Simulation summary

r2SCAN meta-GGA run on Sr2RhPt3Ga4 (P-4m2) finished: interband ε2 (3 eV) = 8.1, interband ε2 (5 eV) = 4.8
r2SCAN meta-GGA run on Ba3Au2Zn2 (Immm) finished: interband ε2 (3 eV) = 3.6, interband ε2 (5 eV) = 5.7
r2SCAN meta-GGA run on NiInSn (F-43m) finished: interband ε2 (0.5 eV) = 30, interband ε2 (0.75 eV) = 14, interband ε2 (1 eV) = 9.8, interband ε2 (1.25 eV) = 9.0, interband ε2 (1.5 eV) = 9.2, interband ε2 (2 eV) = 22
r2SCAN meta-GGA run on La2PdSn3 (Pmm2) finished: interband ε2 (3 eV) = 12, interband ε2 (5 eV) = 8.2
r2SCAN meta-GGA run on V2CoRh (P4/mmm) finished: interband ε2 (0.5 eV) = 70, interband ε2 (0.75 eV) = 41, interband ε2 (1 eV) = 35, interband ε2 (1.25 eV) = 33, interband ε2 (1.5 eV) = 40, interband ε2 (2 eV) = 33
r2SCAN meta-GGA run on Mg4GaSn2 (I4/mmm) finished: interband ε2 (0.5 eV) = 134, interband ε2 (0.75 eV) = 65, interband ε2 (1 eV) = 41, interband ε2 (1.25 eV) = 26, interband ε2 (1.5 eV) = 28, interband ε2 (2 eV) = 31
r²SCAN+rVV10 run on Bi-II finished: interband ε2 (3 eV) = 7.9, interband ε2 (5 eV) = 3.6
r2SCAN meta-GGA run on LaAg4Au (F-43m) finished: interband ε2 (0.5 eV) = 163, interband ε2 (0.75 eV) = 53, interband ε2 (1 eV) = 20, interband ε2 (1.25 eV) = 6.9, interband ε2 (1.5 eV) = 7.5, interband ε2 (2 eV) = 14
r2SCAN meta-GGA run on ZrAu5 (P-62m) finished: interband ε2 (3 eV) = 17, interband ε2 (5 eV) = 9.9
r2SCAN meta-GGA run on Pd9ZnSb2 (P4/mmm) finished: interband ε2 (3 eV) = 13, interband ε2 (5 eV) = 6.0
r2SCAN meta-GGA run on LaUBe26 (F432) finished: interband ε2 (3 eV) = 17, interband ε2 (5 eV) = 9.8
r2SCAN meta-GGA run on NiRu3Al4 (Pmmm) finished: interband ε2 (3 eV) = 9.9, interband ε2 (5 eV) = 5.5
r2SCAN meta-GGA run on La12Ni6Sn (Im-3) finished: interband ε2 (3 eV) = 13, interband ε2 (5 eV) = 5.8
r2SCAN meta-GGA run on Ag5Zn (R-3c) finished: interband ε2 (3 eV) = 1.9, interband ε2 (5 eV) = 3.8
r2SCAN meta-GGA run on Y2Au2GeSi (P-6m2) finished: interband ε2 (0.5 eV) = 21, interband ε2 (0.75 eV) = 45, interband ε2 (1 eV) = 30, interband ε2 (1.25 eV) = 27, interband ε2 (1.5 eV) = 18, interband ε2 (2 eV) = 19
r2SCAN meta-GGA run on beta-MgAgSb (P4/nmm) finished: interband ε2 (3 eV) = 26, interband ε2 (5 eV) = 6.4
r2SCAN meta-GGA run on TaW (Fd-3m) finished: interband ε2 (3 eV) = 17, interband ε2 (5 eV) = 15
r2SCAN meta-GGA run on Au8ZnIn2 (Immm) finished: interband ε2 (3 eV) = 5.7, interband ε2 (5 eV) = 4.6
r2SCAN meta-GGA run on MgCu5Al2 (P4/mmm) finished: interband ε2 (0.5 eV) = 36, interband ε2 (0.75 eV) = 11, interband ε2 (1 eV) = 5.8, interband ε2 (1.25 eV) = 2.8, interband ε2 (1.5 eV) = 2.1, interband ε2 (2 eV) = 7.6
r2SCAN meta-GGA run on In4GaSn4 (P2/m) finished: interband ε2 (0.5 eV) = 167, interband ε2 (0.75 eV) = 83, interband ε2 (1 eV) = 52, interband ε2 (1.25 eV) = 44, interband ε2 (1.5 eV) = 37, interband ε2 (2 eV) = 25
r2SCAN meta-GGA run on SrYMg6 (Amm2) finished: interband ε2 (3 eV) = 7.3, interband ε2 (5 eV) = 2.9
r2SCAN meta-GGA run on Mg2PdPt9 (P4/mmm) finished: interband ε2 (3 eV) = 12, interband ε2 (5 eV) = 4.5
r2SCAN meta-GGA run on PdSe2 (Pbcn) finished: interband ε2 (3 eV) = 8.4, interband ε2 (5 eV) = 4.9
r2SCAN meta-GGA run on Ba2Pd6CuGe (C2/m) finished: interband ε2 (0.5 eV) = 26, interband ε2 (0.75 eV) = 19, interband ε2 (1 eV) = 17, interband ε2 (1.25 eV) = 16, interband ε2 (1.5 eV) = 21, interband ε2 (2 eV) = 19
r2SCAN meta-GGA run on VFeCo (I4mm) finished: interband ε2 (3 eV) = 28, interband ε2 (5 eV) = 7.3
r2SCAN meta-GGA run on YAu3Al (P2_1/m) finished: interband ε2 (0.5 eV) = 83, interband ε2 (0.75 eV) = 52, interband ε2 (1 eV) = 44, interband ε2 (1.25 eV) = 36, interband ε2 (1.5 eV) = 28, interband ε2 (2 eV) = 19
r2SCAN meta-GGA run on Pd8SbAs2 (C2/m) finished: interband ε2 (3 eV) = 11, interband ε2 (5 eV) = 6.6
r2SCAN meta-GGA run on Ba2Ni2Zn (Immm) finished: interband ε2 (0.5 eV) = 33, interband ε2 (0.75 eV) = 25, interband ε2 (1 eV) = 25, interband ε2 (1.25 eV) = 22, interband ε2 (1.5 eV) = 16, interband ε2 (2 eV) = 13
r2SCAN meta-GGA run on Ca3Ag2In9 (Immm) finished: interband ε2 (0.5 eV) = 58, interband ε2 (0.75 eV) = 45, interband ε2 (1 eV) = 39, interband ε2 (1.25 eV) = 50, interband ε2 (1.5 eV) = 44, interband ε2 (2 eV) = 28
r2SCAN meta-GGA run on SrIrGe2 (Cmcm) finished: interband ε2 (0.5 eV) = 39, interband ε2 (0.75 eV) = 31, interband ε2 (1 eV) = 27, interband ε2 (1.25 eV) = 27, interband ε2 (1.5 eV) = 19, interband ε2 (2 eV) = 14
r2SCAN meta-GGA run on Sc4PdGa3 (P4/mmm) finished: interband ε2 (3 eV) = 13, interband ε2 (5 eV) = 10
r2SCAN meta-GGA run on ordered Hf0.5Ti0.5Ni (P2_1/m) finished: interband ε2 (3 eV) = 17, interband ε2 (5 eV) = 9.2